First-principles data

Q: What does r2SCAN give for Ti5Si in R32?
A: The bare intraband plasma frequency ħω_p is 2.63 eV, the minimum principal-axis bare plasma energy ħω_p,min is 2.24 eV, the lowest plasmon energy ħω_pl is 17.50 eV, the solar absorptance of an opaque sample is 41 %, the T_lum (film thickness 10 nm) is 16 % and the spectral width of the hyperbolic regime is 0.00 eV.

Task: estimate the r2SCAN result for ScRh2Pt in P4/mmm, No. 123.
Answer: bare intraband plasma frequency ħω_p 6.09 eV, minimum principal-axis bare plasma energy ħω_p,min 5.97 eV, lowest plasmon energy ħω_pl 9.66 eV, Q_LSP (−ε′/ε″) at 633 nm 0.74, solar absorptance of an opaque sample 34 % and T_lum (film thickness 10 nm) 27 %

Q: What does r2SCAN give for MgIr3Ga2 in P4/mmm, No. 123?
A: The bare intraband plasma frequency ħω_p is 6.00 eV, the minimum principal-axis bare plasma energy ħω_p,min is 5.58 eV, the lowest plasmon energy ħω_pl is 19.86 eV, the solar absorptance of an opaque sample is 44 %, the T_lum (film thickness 10 nm) is 30 % and the spectral width of the hyperbolic regime is 0.00 eV.

Task: estimate the r2SCAN result for Sc2Hf6Zr in C2/m.
Answer: bare intraband plasma frequency ħω_p 2.92 eV, minimum principal-axis bare plasma energy ħω_p,min 2.60 eV, lowest plasmon energy ħω_pl 15.85 eV, Q_LSP (−ε′/ε″) at 633 nm 0.08, solar absorptance of an opaque sample 41 % and T_lum (film thickness 10 nm) 24 %